| compound | symmetry | functional | remark | result |
|---|---|---|---|---|
| Ba2PtTe | Fm-3m | r2SCAN+rVV10 | - | total magnetic moment 0.00 μB per formula unit |
| intermetallic Mn2Au3Cu | #123 | r2SCAN | - | magnetic moment 0.00 μB per formula unit |
| Ta3Co2Si (tantalum cobalt silicide) | #227 | r2SCAN | - | total spin moment 2.07 μB per formula unit |
| TiTaSi | Fmmm | r2SCAN | - | magnetic moment 0.00 μB per formula unit |
| AgBe2InTe4 (silver beryllium indium telluride) | #82 | r2SCAN+rVV10 | - | total spin moment per formula unit 0.00 μB |
| CaFe2Al2O7 (calcium iron aluminum oxide) | #167 | r2SCAN | - | total spin moment 0.00 μB/formula unit |
| SmYO2Br2 | #74 | HSE06+D3(BJ) | another spin order may be lower | net moment 5.00 μB/formula unit |
| Mn3SnC (manganese tin carbide) | #221 | PBE | other calculations of this phase find no net moment | magnetic moment 3.15 μB per formula unit |
| Hf3Si2 (hafnium silicide) | #127 | r2SCAN | - | magnetic moment 0.00 μB/formula unit |
| aluminum orthoborate | #33 | r2SCAN | - | total magnetic moment 0.00 μB per formula unit |
| Li4HfTiO6 (lithium hafnium titanium oxide) | #5 | r2SCAN+U | - | total magnetic moment 0.00 μB/formula unit |
| Ca3Cd(O2)4 | #148 | r2SCAN | - | magnetic moment 0.00 μB/formula unit |
| Os2B3 (osmium boride) | #194 | r2SCAN+rVV10 | - | magnetic moment 0.00 μB per formula unit |
| Cd4TeSe3 | #25 | r2SCAN+rVV10 | - | magnetic moment 0.00 μB per formula unit |
| Pd3In2MnO8 | P-1 | PBE+U | another spin order may be lower | magnetic moment 3.91 μB per formula unit |
| BeGeSb2 | #122 | r2SCAN+rVV10 | - | total spin moment 0.00 μB/formula unit |
| Al2AsP | #122 | r2SCAN+rVV10 | - | total magnetic moment 0.00 μB/formula unit |
| K2HfCd3As4 | C222 | r2SCAN+rVV10 | - | magnetic moment 0.00 μB/formula unit |
| intermetallic Hf2CuCo3 | #194 | HSE06 | another spin order may be lower | total magnetic moment per formula unit 3.71 μB |
| intermetallic La3FeCu | #12 | r2SCAN | - | magnetic moment 2.73 μB per formula unit |
| intermetallic CoCu | #194 | WC | another spin order may be lower | net magnetisation 1.56 μB per formula unit |
| Ir2BeSi (iridium beryllium silicide) | #123 | r2SCAN | - | magnetic moment 0.00 μB per formula unit |
| ScVTa2O8 (scandium vanadium tantalum oxide) | #3 | mBEEF | another spin order may be lower | total spin moment 2.00 μB/formula unit |
| DyNbS4 (dysprosium niobium sulfide) | #119 | PBEsol | another spin order may be lower | net magnetic moment 5.03 μB/formula unit |
| intermetallic ScMnCo4 | #216 | r2SCAN | - | net moment per formula unit 10.01 μB |
| intermetallic Sc2IrCo | #225 | PBEsol | - | magnetic moment 0.22 μB/formula unit |
| SrFeTa2N4 (strontium iron tantalum nitride) | #63 | r2SCAN | - | M_tot per f.u. 0.00 μ_B |
| nickel(II) telluride | #166 | r2SCAN+rVV10 | - | M_tot per f.u. 0.00 μ_B |
| K3NaFe2O8 (potassium sodium iron oxide) | #164 | r2SCAN+U | - | total magnetic moment per formula unit 0.00 μB |
| RbPb2O4 (rubidium lead oxide) | #10 | r2SCAN | - | magnetic moment per formula unit 0.00 μB |
| BaFeSiO4 | #6 | r2SCAN+U | - | magnetic moment 0.00 μB per formula unit |
| Hf3TcNi2Sb3 (hafnium technetium nickel antimonide) | #119 | r2SCAN | - | net magnetic moment 0.00 μB per formula unit |